{"compound": "TiV5Sn2", "space_group": "#115", "method": "r²SCAN", "absorption cross section per unit volume of a small sphere in water from 400 to 700 nm [μm²/μm³]": 12, "absorption cross section per unit volume of a small sphere in water from 700 to 1350 nm [μm²/μm³]": 4.2}
{"compound": "lanthanum yttrium oxide", "space_group": "#5", "method": "r²SCAN", "Frohlich constant for electrons": 2.21, "electron-polaron binding energy Eb [meV]": 154, "effective mass of the electron polaron [m_0]": 1.0, "average longitudinal optical (LO) phonon energy [meV]": 68}
{"compound": "NbCu2CoAl2", "space_group": "#51", "system": "uniaxially strained by -2% along [010]", "method": "PBEsol", "V/N [Å^3/atom]": 12.9}
{"compound": "Sc4TiCu5", "space_group": "P4/mmm", "method": "r²SCAN", "Ti magnetic moment [μB]": 0.72}
{"compound": "Pb3CdSnS5", "space_group": "R3m", "system": "-0.5% uniaxial strain along [0001]", "method": "r²SCAN", "remark": "without LO-TO splitting", "maximum zone-center phonon frequency (no LO-TO splitting) [cm^-1]": 247}
{"compound": "CrRh3", "space_group": "#194", "method": "r²SCAN", "elastic shear modulus [GPa]": 111, "modulus of elasticity [GPa]": 287, "Poisson's ratio ν": 0.29, "theoretical density [g/cm³]": 11.1, "incompressibility K [GPa]": 233, "elastic anisotropy index Aᵁ": 0.43}
{"compound": "Au2Pb5", "space_group": "#166", "method": "HSE06", "V/N [Å^3/atom]": 29.2}
{"compound": "SrAg2Zn2", "space_group": "#139", "method": "SevenNet-l3i5 (machine-learned potential)", "remark": "doubtful: it relaxed to a cell whose proportions differ from the given one's by over 8%", "V/N [Å^3/atom]": 22.1}
{"compound": "tellurium-I", "system": "antimony on a lattice site, under the most favorable growth conditions for the defect", "method": "r2SCAN+rVV10 with HSE06 band edges", "formation energy at the VBM for charge state 0 [eV]": 0.63, "formation energy at the VBM for charge state -1 [eV]": 0.63}
{"compound": "HfFe6Al6", "space_group": "#71", "method": "r²SCAN", "(ρλ)_max (worst transport axis) [×10⁻¹⁶ Ω m²]": 31.5, "spin polarization of the current [%]": 6}
{"compound": "LiEu2Si3", "space_group": "#12", "method": "r²SCAN", "Eu 5d projected DOS at the Fermi level (states/eV per Eu atom)": 0.38, "Eu 4f projected DOS at the Fermi level (states/eV per Eu atom)": 0.88, "Si 3p projected DOS at the Fermi level (states/eV per Si atom)": 0.20}
{"compound": "La2Fe3Co", "space_group": "#166", "method": "r2SCAN + spin-orbit coupling", "spin magnetization μ₀M [T]": 0.80}
{"compound": "Cs2TiF7", "space_group": "#15", "method": "r²SCAN", "Js [T]": 0.064}
{"compound": "Sr2Pb4O4BrCl3", "space_group": "#1", "system": "-1% (001) biaxial strain", "method": "r2SCAN+rVV10", "directionally averaged hole effective mass (harmonic mean) [m_0]": 2.427, "total energy per atom referenced to zero strain [meV atom⁻¹]": 1.053, "mean in-plane normal stress in the tension-positive convention [GPa]": -0.558}
{"compound": "CoNb2Se4S2", "space_group": "#12", "method": "r2SCAN+rVV10", "Co 3d projected DOS at the Fermi level (states/eV per Co atom)": 0.31, "Nb 4d projected DOS at the Fermi level (states/eV per Nb atom)": 0.12, "Se 4p projected DOS at the Fermi level (states/eV per Se atom)": 0.079, "S 3p projected DOS at the Fermi level (states/eV per S atom)": 0.052}
{"compound": "Hf2Ta2C3", "space_group": "I4/mmm", "method": "r²SCAN", "bulk resistivity at room temperature [uOhm cm]": 55.4}